DFT results

With r²SCAN, we obtain for RbLiHfS3 (Cmcm) a C11 of 105 GPa, a C12 of 15.3 GPa, a C13 of 19.5 GPa, a C22 of 47.0 GPa, a C23 of 16.0 GPa and a C33 of 131 GPa.

With r²SCAN, we obtain for SrAgIn4 (Cmcm) a C44 of 18.0 GPa, a C55 of 33.2 GPa and a C66 of 14.8 GPa.